First-principles data

Compound, Space group, Method, Volume of the unit cell [Å³], Number of atoms in the cell, Volume per atom [Å³]
CsMgZn3Bi3, Pmm2, MACE-MPA-0 (machine-learned potential), 254.2, 8, 31.77